{"compound": "rhombohedral AlF₃(10-14)/orthorhombic ScAlN₂(110) [wurtzite (10-10)] interface", "method": "r2SCAN+rVV10 with HSE06 band edges", "valence band offset (film relative to the substrate) [eV]": -3.97, "conduction band offset (film relative to the substrate) [eV]": 2.56}
{"compound": "orthorhombic perovskite NaMgF₃(010)/trigonal Si₃N₄(10-10) interface, coincidence cell 2", "method": "r2SCAN+rVV10 with HSE06 band edges", "valence band offset (film relative to the substrate) [eV]": -4.52, "conduction band offset (film relative to the substrate) [eV]": -1.06}
{"compound": "cubic CaO(100)/rhombohedral GeTe(11-20) interface", "method": "r2SCAN+rVV10 with HSE06 band edges", "valence band offset (film relative to the substrate) [eV]": -2.11, "conduction band offset (film relative to the substrate) [eV]": 2.49}
{"compound": "cubic HfO₂(110)/orthorhombic Sr₃GeO(100) interface", "method": "r2SCAN+rVV10 with HSE06 band edges", "valence band offset (film relative to the substrate) [eV]": -4.45, "conduction band offset (film relative to the substrate) [eV]": 0.328}
{"compound": "hexagonal MoTe₂(0001)/cubic RuTe₂(110) interface, coincidence cell 2", "method": "r2SCAN+rVV10 with HSE06 band edges", "valence band offset (film relative to the substrate) [eV]": -0.0274, "conduction band offset (film relative to the substrate) [eV]": 0.480}
{"compound": "rhombohedral InSe(0001)/orthorhombic Sr₂SnS₄(100) interface, coincidence cell 2", "method": "r2SCAN+rVV10 with HSE06 band edges", "valence band offset (film relative to the substrate) [eV]": 0.169, "conduction band offset (film relative to the substrate) [eV]": -2.29}
{"compound": "orthorhombic InI(111)/tetragonal CuGaSe₂(110) interface", "method": "r2SCAN+rVV10 with HSE06 band edges", "valence band offset (film relative to the substrate) [eV]": 0.226, "conduction band offset (film relative to the substrate) [eV]": 0.278}
{"compound": "cubic BaSe(100)/trigonal Si₃N₄(10-10) interface", "method": "r2SCAN+rVV10 with HSE06 band edges", "valence band offset (film relative to the substrate) [eV]": 0.98, "conduction band offset (film relative to the substrate) [eV]": -2.50}